Calculated properties

Task: estimate the HSE06 result for Bi2O2Te in I4/mmm, #139 (+1.6% biaxial (001) strain at constant perpendicular cell length).
Answer: lowest Γ-point phonon frequency excluding acoustic modes (imaginary reported as negative) -41.68 cm-1

Task: estimate the r2SCAN result for MgMoN2 in P63/mmc (+3% biaxial strain in the (10-10) plane).
Answer: lowest Γ-point phonon frequency excluding acoustic modes (imaginary reported as negative) 105.4 cm-1, direction-averaged optical dielectric constant 11.31 and polarization-averaged long-wavelength refractive index 3.363

Task: estimate the r2SCAN result for ordered Ga0.75Al0.25As0.5Sb0.5 in R3m, #160 (-1% axial strain in the [1-100] direction).
Answer: lowest Γ-point phonon frequency excluding acoustic modes (imaginary reported as negative) 41.77 cm-1

Task: estimate the SOGGA result for CsKPdGe2 in P-6m2, #187 (-1% isotropic strain within the (10-10) plane).
Answer: lowest Γ-point phonon frequency excluding acoustic modes (imaginary reported as negative) -28.74 cm-1

Q: What does HSE06 give for Ni2AuGa in P4/mmm, #123?
A: The lowest Γ-point phonon frequency excluding acoustic modes (imaginary reported as negative) is 93.11 cm-1.

Q: What does r2SCAN give for ordered W0.5Mo0.5SiC2 in P3m1, #156 (+1% axial strain in the [0001] direction)?
A: The lowest Γ-point phonon frequency excluding acoustic modes (imaginary reported as negative) is 77.97 cm-1.

Task: estimate the HSE06 result for ordered ScIn0.5Ga0.5O3 in P-3m1, #164 (-3% axial strain in the [0001] direction).
Answer: lowest Γ-point phonon frequency excluding acoustic modes (imaginary reported as negative) 70.04 cm-1

Q: What does optPBE-vdW give for AgCuIn2Se4 in I-4, #82 (shear strain of +4.5% between the [001] and [100] directions)?
A: The lowest Γ-point phonon frequency excluding acoustic modes (imaginary reported as negative) is 34.24 cm-1.

Task: estimate the PBEsol result for YScAg in I4mm, #107.
Answer: lowest Γ-point phonon frequency excluding acoustic modes (imaginary reported as negative) 106.0 cm-1

Q: What does PET-OMAD-S (machine-learned potential) give for ordered TaTiGe0.5Si0.5 in P4mm, #99?
A: The lowest Γ-point phonon frequency excluding acoustic modes (imaginary reported as negative) is 72.72 cm-1.

Q: What does EAM (force field) give for Ta2W2Mo in I4mm, #107 (ε = +3% along [100], all other strain components zero)?
A: The lowest Γ-point phonon frequency excluding acoustic modes (imaginary reported as negative) is 88.23 cm-1.

Task: estimate the r2SCAN result for CoPb2 in I4/mcm, #140 (lattice fixed to that of CoSn2).
Answer: lowest Γ-point phonon frequency excluding acoustic modes (imaginary reported as negative) 89.09 cm-1

Task: estimate the LDA+U result for SrAg2O2 in I41/amd, #141.
Answer: lowest Γ-point phonon frequency excluding acoustic modes (imaginary reported as negative) 23.22 cm-1, direction-averaged optical dielectric constant 6.461 and polarization-averaged long-wavelength refractive index 2.542

Task: estimate the r2SCAN result for Ni2In2Sb in P-3m1 (on the lattice of Au2In2Sb).
Answer: lowest Γ-point phonon frequency excluding acoustic modes (imaginary reported as negative) 27.45 cm-1

Task: estimate the PET-OMat-S (machine-learned potential) result for LaZn3Si in I4mm.
Answer: lowest Γ-point phonon frequency excluding acoustic modes (imaginary reported as negative) 87.78 cm-1

Q: What does PET-OMat-S+D3(BJ) (machine-learned potential) give for Bi2Cl2I3Br in P1?
A: The lowest Γ-point phonon frequency excluding acoustic modes (imaginary reported as negative) is 30.47 cm-1.